First-principles data

DFT-PBEsol gives NiHf₃Si₄ (space group Pm) a unit cell volume (8 atoms) of 126.3 Å³.